Calculated properties

Q: What does r2SCAN+rVV10 give for monoclinic YMnTe3 (space group No. 11) (remark: without LO-TO splitting)?
A: The highest optical phonon frequency at Γ is 201 cm⁻¹.

Q: What does r2SCAN+U give for tetragonal CoZrSbO6 (space group No. 102) (at T = 300 K)?
A: The median phonon MFP for thermal transport is 34 nm, the median velocity of the phonons responsible for heat conduction is 3.6 km/s and the median relaxation time of heat-carrying phonons is 9.1 ps.

Task: estimate the DFT-r2SCAN result for orthorhombic AgPdInO4 (space group No. 74).
Answer: lattice vibrational free energy at 50 K 60 meV atom⁻¹, lattice vibrational free energy at 100 K 58 meV atom⁻¹, lattice vibrational free energy at 200 K 47 meV atom⁻¹, lattice vibrational free energy at 298 K 28 meV atom⁻¹, lattice vibrational free energy at 600 K -67 meV atom⁻¹ and lattice vibrational free energy at 1000 K -250 meV atom⁻¹

Task: estimate the DFT-r2SCAN result for orthorhombic YMg2Sn3 (space group No. 65).
Answer: 4d orbital population per Y atom (occupied states) 2.5, occupied Y 4d band centre relative to EF -2.41 eV, 5s orbital population per Sn atom (occupied states) 1.6, occupied Sn 5s band centre relative to EF -7.40 eV, 5p orbital population per Sn atom (occupied states) 3.1 and occupied Sn 5p band centre relative to EF -2.91 eV

Q: What does DFT-r2SCAN give for LaTaN3 (space group Cm) (at 600 K)?
A: The phonon frequency at which cumulative κ_lat reaches 50% of the total is 61 cm⁻¹ and the phonon frequency at which cumulative κ_lat reaches 90% of the total is 305 cm⁻¹.

Q: What does HSE06+SOC give for triclinic BaSiTe3 (space group No. 2)?
A: The Seebeck coefficient along the maximum-conductivity direction at zero doping and T = 900 K is 83 μV K⁻¹, the intrinsic S at T = 900 K along the principal axis with the second-largest σ is 49 μV K⁻¹ and the undoped Seebeck coefficient along the third-best conducting direction at 900 K is -477 μV K⁻¹.

Task: estimate the DFT-r2SCAN result for monoclinic Hf2Ti2C3 (space group No. 12).
Answer: lattice parameter a 10.70 Å, unit cell dimension b 3.221 Å, c lattice constant 5.430 Å, density 8.918 g/cm³, mean nearest-neighbor separation 2.167 Å and interaxial angle β in the conventional cell 103.5 degrees

Task: estimate the DFT-r2SCAN result for orthorhombic NiSiTe (space group No. 61).
Answer: bulk modulus B0 103 GPa

Q: What does DFT-r2SCAN give for monoclinic Th(AsO4)F (space group No. 12)?
A: The average Bader volume of Th is 17.1 Å3, the average Bader volume of As is 7.9 Å3, the average Bader volume of O is 16.6 Å3 and the average Bader volume of F is 15.8 Å3.

Q: What does DFT-r2SCAN give for monoclinic Ag4CdGe2S7 (space group No. 9)?
A: The elastic constant C46 is 0.6 GPa.

Task: estimate the PBE+D3 result for brucite Mg(OH)2 (space group P-3m1).
Answer: enthalpy of formation -1.79 eV per atom
In the lab, it shows a formation enthalpy of -925.5 kJ/mol (brucite, 298.15 K).

Task: estimate the DFT-r2SCAN result for monoclinic KCuCoSe3 (space group No. 11).
Answer: R(450 nm) 37 %, R(550 nm) 39 %, R(633 nm) 37 % and R(650 nm) 36 %